{"compound": "CaGeF", "space_group": "R-3m", "method": "r2SCAN", "average Bader volume per Ca atom [Å^3]": 13.1, "average Bader volume per Ge atom [Å^3]": 26.5, "average Bader volume per F atom [Å^3]": 15.4}
{"compound": "SrLaCuTe2Se", "space_group": "Cmcm", "method": "r2SCAN+rVV10", "average Bader volume per Sr atom [Å^3]": 20.4, "average Bader volume per La atom [Å^3]": 22.0, "average Bader volume per Cu atom [Å^3]": 16.5, "average Bader volume per Te atom [Å^3]": 41.8, "average Bader volume per Se atom [Å^3]": 32.4}
{"compound": "Zr₃NiCu₂", "space_group": "#65", "method": "r2SCAN", "average Bader volume per Zr atom [Å^3]": 15.4, "average Bader volume per Ni atom [Å^3]": 19.0, "average Bader volume per Cu atom [Å^3]": 18.3}
{"compound": "Sr₃PdGa₂", "space_group": "#62", "method": "r2SCAN", "average Bader volume per Sr atom [Å^3]": 23.7, "average Bader volume per Pd atom [Å^3]": 31.4, "average Bader volume per Ga atom [Å^3]": 41.3}
{"compound": "NiIr₃Sb₈", "space_group": "#10", "method": "r2SCAN", "average Bader volume per Ni atom [Å^3]": 14.3, "average Bader volume per Ir atom [Å^3]": 22.1, "average Bader volume per Sb atom [Å^3]": 23.5}
{"compound": "BaCoOS", "space_group": "Cmcm", "method": "r2SCAN", "average Bader volume per Ba atom [Å^3]": 23.9, "average Bader volume per Co atom [Å^3]": 11.7, "average Bader volume per O atom [Å^3]": 14.1, "average Bader volume per S atom [Å^3]": 26.9}
{"compound": "Co3TeO6", "space_group": "R3", "method": "r2SCAN+U", "average Bader volume per Co atom [Å^3]": 9.4, "average Bader volume per Te atom [Å^3]": 8.7, "average Bader volume per O atom [Å^3]": 11.9}
{"compound": "Sc₃Co₂RuSn₃", "space_group": "#189", "method": "r2SCAN", "average Bader volume per Sc atom [Å^3]": 11.3, "average Bader volume per Co atom [Å^3]": 19.7, "average Bader volume per Ru atom [Å^3]": 20.3, "average Bader volume per Sn atom [Å^3]": 22.9}
{"compound": "K₆YbI₈", "space_group": "#225", "method": "r2SCAN+rVV10", "average Bader volume per K atom [Å^3]": 22.9, "average Bader volume per Yb atom [Å^3]": 18.5, "average Bader volume per I atom [Å^3]": 59.0}
{"compound": "CaSi", "space_group": "#19", "method": "r2SCAN", "average Bader volume per Ca atom [Å^3]": 15.1, "average Bader volume per Si atom [Å^3]": 32.2}
{"compound": "C₁₇H₁₃F₃N₂O₃S", "space_group": "#2", "method": "r2SCAN+rVV10", "average Bader volume per C atom [Å^3]": 10.9, "average Bader volume per H atom [Å^3]": 6.3, "average Bader volume per O atom [Å^3]": 17.8, "average Bader volume per N atom [Å^3]": 13.4, "average Bader volume per S atom [Å^3]": 4.8, "average Bader volume per F atom [Å^3]": 15.4}
{"compound": "Pt9Zn2Sb", "space_group": "P4/mmm", "method": "r2SCAN", "average Bader volume per Pt atom [Å^3]": 16.7, "average Bader volume per Zn atom [Å^3]": 9.8, "average Bader volume per Sb atom [Å^3]": 14.8}